First-principles data

r2SCAN meta-GGA predicts that Y$_3$AuO$_6$ (P$\bar{1}$, #2) has a formation enthalpy of -3.0 eV atom⁻¹.

r2SCAN+rVV10 gives melt-quenched amorphous Sn$_{0.1}$Si$_{0.05}$S$_{0.85}$ (remark: a learned potential made the glass) a mass per unit volume of 2.54 g/cc.

DFT (PBEsol) predicts that GaAl2N3 (Cmc21) has a minimum optical phonon frequency ω$_{min}$ at the Γ point (imaginary modes negative) of 174.0 1/cm, a mean κ$_{lat}$ (T = 300 K) of 102.5 W/(m K) and an isotropic average of the lattice thermal conductivity tensor at 300 K in the absence of isotopic disorder of 106.3 W/(m K).

r2SCAN+U gives the random-alloy phase of Mo$_{0.5}$Ge$_{0.5}$O$_2$ (P4$_2$/mnm, #136) a ΔE$_{mix}$ of 45.0 meV/atom, an enthalpic interaction parameter of 0.540 eV per shared site, a net spin magnetic moment per atom of 0.33 μB/atom, a theoretical density of 6.16 g/cc and a relative excess volume V^E/V$_{Vegard}$ of 0.5 %.

r2SCAN meta-GGA predicts that YPtGa$_4$ (Cmcm, #63) has an unscreened Drude plasma energy of 4.84 eV, a lowest of the three principal unscreened plasma energies of 3.86 eV, a lowest plasmon energy of 14.69 eV, a −Re(ε)/Im(ε) at a wavelength of 633 nm of 0.11, a fraction of incident sunlight absorbed by an opaque specimen of 36 % and a light transmittance τ$_v$ of a 10 nm layer of 16 %.

r2SCAN meta-GGA predicts that Na$_3$NbOF$_6$ (P2$_1$2$_1$2$_1$, #19) has an average Bader volume per Na atom of 8.2 Å^3, an average Bader volume per Nb atom of 8.7 Å^3, an average Bader volume per O atom of 16.3 Å^3 and an average Bader volume per F atom of 14.3 Å^3.

r2SCAN meta-GGA predicts that tetrabasic lead sulfate (Pb$_5$O$_4$(SO$_4$)) has an effective mass of holes at 11° to the c-axis of 1.7 m0, a b-axis hole mass m$_h$,b of 3.8 m0 and a hole effective mass at 11° from the normal to the bc plane of 8.7 m0.

r2SCAN meta-GGA predicts that SrIr$_2$P$_2$ (P3$_2$21, #154) has a mean atomic volume of 19 Å³/atom.

DFT (PBEsol) predicts that ZnLuAlSe4 (I-4) has a unit-cell parameter a of 6.100 Å, a lattice parameter c of 9.929 Å, a theoretical density of 5.243 g/cc, an average nearest-neighbour interatomic distance of 2.443 Å, a smallest first-neighbour distance of selenium of 2.393 Å and a maximum distance from Se to its first-shell neighbors of 2.687 Å.

r2SCAN+DMFT at 600 K with no U on the anions and a fixed double counting, paramagnetic, with an assumed rate for phonons predicts that Mn$_3$Sb (Cmcm, #63) (double counting: fixed, bands: r2scan, kelvin: 600) has a ρ (paramagnetic, DMFT, T = 600 K) of 236 μΩ cm and a Seebeck coefficient S of the paramagnetic phase at T = 600 K from DMFT of -6 μV K⁻¹.

r2SCAN meta-GGA gives IrVO$_5$ (C2/c, #15) a mean Ir on-site force constant of 645 N/m, a mean V on-site force constant of 678 N/m and a mean O on-site force constant of 252 N/m.

r2SCAN+rVV10 predicts that hcp lutetium (0001) deposited on cubic gadolinium oxide (110) (remark: this method failed a lab check: work of separation) has a W$_{sep}$ of 1.97 J m-2.

r2SCAN+rVV10 gives Ta$_2$WTe$_2$Se$_4$ (P3m1, #156) a distance between the nearest tantalum and selenium atoms of 2.60 Å and a distance between the nearest tungsten and tellurium atoms of 2.71 Å.

HSE06 hybrid DFT predicts that ordered BaS$_{0.2}$Se$_{0.8}$ (Immm, #71) has a unit-cell parameter a of 4.654 Å, a lattice parameter b of 6.589 Å, a lattice parameter c of 23.29 Å, a theoretical density of 4.811 g/cc and an average nearest-neighbour interatomic distance of 3.273 Å.

HSE06 hybrid DFT gives CaAlF6 (Fm-3m) (+0.75% uniaxial strain along [111]) (remark: without LO-TO splitting) a top zone-centre optical mode of 586 1/cm.

r2SCAN+rVV10 gives α-Pt$_2$Si (100) deposited on tetragonal Ba$_2$ZnN$_2$ (001) a shortest interatomic distance across the interface of 3.28 Å and an interface dipole potential of 3.62 eV.

r2SCAN+SOC gives hole transport in DyCuGe (P6$_3$mc, #186) (remark: The undoped crystal's own electrons and holes change the coefficient by 10 μV/K or more up to 10²¹ per cm³ at 300 K, up to 10²¹ at 600 K and up to 10²¹ at 900 K, and the second set's often at heavier doping and lower temperature too. Those values, of which some even have their sign reversed, hang on the overlap, and on giving electrons and holes the same relaxation time. r2SCAN can close a real gap. In the DFT code and without spin-orbit coupling, HSE06 gives these bands no gap) a (S²σ/τ)_max at T = 300 K of 0.20 ×10¹⁰ W/(m K² s), a (S²σ/τ)_max at T = 600 K of 0.51 ×10¹⁰ W/(m K² s) and a (S²σ/τ)_max at T = 900 K of 0.65 ×10¹⁰ W/(m K² s).

r2SCAN meta-GGA gives amorphous Zr50Si31Al19 (remark: a learned potential made the glass; this method failed its lab check) a κ$_{total}$(600 K) of 7.16 W/(m K).

r2SCAN meta-GGA gives SrAu3 (Pmmm) a L* value of 76, a color coordinate a* of 0.00, a yellowness (b*) of 1 and a CIELAB chroma of 1.

r2SCAN meta-GGA predicts that Cs2TeOF4 (Cmcm) (remark: has imaginary modes) has a most imaginary phonon frequency of -22 1/cm, an ω$_{max}$ of 853 1/cm and a maximum ω$_{LO}$(Γ) of 853 1/cm.

r2SCAN meta-GGA predicts that Fe7Ni8Si8 (F-43m) has a magnetic moment of 1.0 μB/atom.

HSE06 hybrid DFT gives Si$_2$S (Cmcm, #63) (under 2 GPa pressure) a calculated minimum direct energy gap of 0.540 eV.

r2SCAN meta-GGA predicts that CsRbRhF$_6$ (P3m1, #156) has an E above hull of 7 meV/atom, a cohesive energy (E$_{coh}$) of 3.81 eV atom⁻¹ and a theoretical density of 4.60 g/cc.

r2SCAN meta-GGA gives W$_2$Ir$_5$Pd (Amm2, #38) a calculated E$_{gap}$ with SO coupling of 0.00 eV.

r2SCAN with HSE06 band edges predicts that interstitial B (B$_\text{i}$) in CaB$_2$C$_2$ (I4/mcm, #140) (remark: further charges may be stable) has a transition level (3+/1+) above E$_v$ of 0.67 eV and a transition level (3+/1+) below E$_c$ of 0.33 eV.

r2SCAN+D3(BJ) predicts that SrIn$_2$ (P4/nmm, #129) has a density of states N(E) averaged over approximately E$_F$ ± 0.2 eV of 0.229 states/eV per atom.

r2SCAN+rVV10 gives PdIBr (P2$_1$/c, #14) an average Bader volume per Pd atom of 18.4 Å^3, an average Bader volume per I atom of 36.1 Å^3 and an average Bader volume per Br atom of 31.7 Å^3.

DFT-LDA gives HgSnSe (Cmme) (+1% biaxial strain in the (001) plane) (remark: without LO-TO splitting) a top zone-centre optical mode of 137 1/cm.

r2SCAN+U predicts that SrBiCoRuO6 (Pc) has an average Bader volume per Sr atom of 15.6 Å^3, an average Bader volume per Bi atom of 17.7 Å^3, an average Bader volume per Co atom of 8.8 Å^3, an average Bader volume per Ru atom of 9.8 Å^3 and an average Bader volume per O atom of 12.0 Å^3.

r2SCAN with HSE06 band edges gives Al on Si's site in orthorhombic Ba2SiO4 (Pnma) (remark: further charges may be stable) an emission FWHM at 300 K for electron capture in charge state 0 of 0.57 eV.

r2SCAN meta-GGA predicts that KY$_2$NiC$_5$ (Pmn2$_1$, #31) (remark: the crystal is unstable) has a −ΔE for reaction with Mg(s) of 0.14 eV per Mg atom.

r2SCAN meta-GGA gives Ti2NiZn (P4/mmm) a L* value of 75, a color coordinate a* of 0.00, a yellowness (b*) of 2 and a CIELAB chroma of 2.